First-principles data

| compound | space group | theory | result |
|---|---|---|---|
| BeVO2(AsO4) | P1 | r²SCAN | volume of the unit cell 294.8 Å³; number of atoms in the cell 18 |
| NiGe2 | P-3m1 | MACE-MPA-0 (machine-learned potential) | unit-cell volume (Z = 1) 47.21 Å³; volume per atom 15.74 Å³ |
| Zr3Pd4Si4 | Immm | GGA-PBEsol | unit cell volume (Z = 2) 348.6 Å³; volume per atom 15.84 Å³ |
| BaNiO2 | Cmcm | r2SCAN+U | volume of the conventional unit cell (Z = 4) 251.2 Å³; volume per atom 15.70 Å³ |
| Ac5Am | Cmmm | r²SCAN | cell volume (12 atoms) 534.8 Å³ |
| ZrPtGe | F-43m | r²SCAN | unit cell volume 234.7 Å³; number of atoms in the cell 12 |
| diamond-cubic Ge | Fd-3m | LDA | unit cell volume 174.8 Å³; number of atoms in the cell 8; volume per atom 21.85 Å³ |
| La5Mg4Al | P4/m | r²SCAN | unit cell volume (10 atoms) 306.1 Å³; volume per atom 30.61 Å³ |
| C11H13ClN2O5S | P-1 | r2SCAN+rVV10 | unit cell volume 638.2 Å³; number of atoms in the cell 66; volume per atom 9.670 Å³ |
| ReSi | P213 | r2SCANh | cell volume V (8 atoms) 107.5 Å³ |
| Cd6Si2N | Fm-3m | PET-OMAD-S (machine-learned potential) | unit cell volume 674.2 Å³; number of formula units Z 4 |
| Cu2CdSnSSe3 | Cm | PBE0+SOC | unit-cell volume 382.4 Å³; number of formula units Z 2 |
| HgZnS2 | P3m1 | PBE+U | unit cell volume 93.84 Å³; number of formula units Z 1 |
| LaNbF7 | C2/m | r2SCAN+rVV10 | unit cell volume 495.7 Å³; number of formula units Z 4 |
| InBiCr2O6 | R3 | PET-OMat-S (machine-learned potential) | unit-cell volume (hexagonal axes) 375.1 Å³; number of formula units Z 3 |
| D019 YAl3 | P63/mmc | r²SCAN | volume of the unit cell (Z = 2) 157.1 Å³; volume per atom 19.64 Å³ |
| LaTaO4 | I41/amd | r²SCAN | unit-cell volume 397.3 Å³; number of atoms in the cell 24 |
| Nb3S2O2 | Pm | GGA-PBE | unit cell volume 236.7 Å³; number of formula units Z 2 |
| Hg4Se3S | Cm | rev-vdW-DF2 | conventional cell volume 854.6 Å³; number of formula units Z 4 |
| In2AlAsSb2 | Imm2 | r²SCAN | cell volume (12 atoms) 368.4 Å³ |
| Mg2Al3InO8 | Cm | optB88-vdW | volume of the conventional unit cell 270.4 Å³; number of formula units Z 2 |
| Mg6Sn2Ge | P-3m1 | r²SCAN | unit cell volume (Z = 1) 219.1 Å³ |
| Au2Cu3 | Immm | MACE-MPA-0 (machine-learned potential) | volume of the conventional unit cell (Z = 2) 146.1 Å³; volume per atom 14.61 Å³ |
| Hf2Zr3O10 | C2/m | r²SCAN | volume of the unit cell 327.3 Å³; number of formula units Z 2 |